Computed values

r2SCAN+rVV10 predicts that SiAs [R-3m] has an exfoliation energy of 17.3 meV/Å², an exfoliation energy of 51 meV/atom, a layer ionisation energy of 5.88 eV and a layer electron affinity of 3.72 eV.
r2SCAN+rVV10 predicts that Pd1 Rh2 Te6 [P3̄1m] has an exfoliation energy of 43.7 meV/Å², an exfoliation energy of 200 meV/atom, a layer states at Fermi level of 0.43 per eV per atom, a layer work function of 5.14 eV and a layer thickness between outermost nuclei of 3.02 Å.
r2SCAN+rVV10 gives WS2 [P-6m2] an exfoliation energy of 20.0 meV/Å², an exfoliation energy of 58 meV/atom, an exfoliation energy from a better stacking of 22.7 meV/Å² and a layer ionisation energy of 5.96 eV.
r2SCAN+rVV10 gives Hf1 Se8 Zr3 [R3̄m] an exfoliation energy of 16.6 meV/Å², an exfoliation energy of 68 meV/atom, an exfoliation energy from a better stacking of 18.9 meV/Å² and a layer ionisation energy of 5.96 eV.
r2SCAN+rVV10 predicts that Au1 Se4 Sn1 [C2/m] has an exfoliation energy of 28.9 meV/Å², an exfoliation energy of 125 meV/atom, an exfoliation energy without relaxing the layer of 40.1 meV/Å², a layer states at Fermi level of 0.62 per eV per atom and a layer work function of 5.44 eV.
r2SCAN+rVV10 gives Al1 Ba2 Pd1 [R3m] an exfoliation energy of 33.7 meV/Å², an exfoliation energy of 146 meV/atom, a layer states at Fermi level of 0.81 per eV per atom, a layer work function of 2.59 eV and a layer net moment of 0.21 μB per formula unit.
r2SCAN+rVV10 predicts that Mn1 Pt3 Te8 [R3̄m] has an exfoliation energy of 22.8 meV/Å², an exfoliation energy of 103 meV/atom, an exfoliation energy from a better stacking of 26.9 meV/Å² and a layer work function of 4.76 eV.
r2SCAN+rVV10 predicts that CoC₄N₂H₄Cl₂ [Cmmm] has an exfoliation energy of 18.9 meV/Å², an exfoliation energy of 36 meV/atom, a layer ionisation energy of 5.55 eV, a layer electron affinity of 4.07 eV and a layer thickness between outermost nuclei of 4.13 Å.
r2SCAN+rVV10 gives Au1 Br4 Cu1 [C2/c] an exfoliation energy of 12.8 meV/Å², an exfoliation energy of 57 meV/atom and an exfoliation energy from a better stacking of 16.5 meV/Å².
r2SCAN+rVV10 predicts that S1 Se1 Sn1 [C2/m] has an exfoliation energy of 15.4 meV/Å², an exfoliation energy of 62 meV/atom and an exfoliation energy from a better stacking of 16.3 meV/Å².
r2SCAN+rVV10 gives TiSe5 [Cmcm] an exfoliation energy of 17.7 meV/Å² and an exfoliation energy without the dispersion term of 3.94 meV/Å².
r2SCAN+rVV10 gives Ga1 In1 S1 Se1 [P3̄m1] an exfoliation energy of 15.4 meV/Å² and an exfoliation energy without the dispersion term of 3 meV/Å².
r2SCAN+rVV10 predicts that VS2 [P63mc] has an exfoliation energy of 21.7 meV/Å², an exfoliation energy of 63 meV/atom, a layer ionisation energy of 6.30 eV and a layer electron affinity of 5.82 eV.
r2SCAN+rVV10 predicts that MoO3 [Pc] has an exfoliation energy of 31.9 meV/Å², an exfoliation energy of 52 meV/atom, an exfoliation energy without relaxing the layer of 63.2 meV/Å², an exfoliation energy from a better stacking of 50.3 meV/Å² and a layer step in vacuum level of 3.04 eV.
r2SCAN+U+rVV10 gives Co1 Mo1 O6 Te1 [P2₁2₁2] an exfoliation energy of 34.2 meV/Å².
r2SCAN+rVV10 predicts that CrSbSe₃ (chromium antimony triselenide) [P2₁/m] has an exfoliation energy of 17.9 meV/Å², an exfoliation energy of 46 meV/atom and an exfoliation energy from a better stacking of 18.8 meV/Å².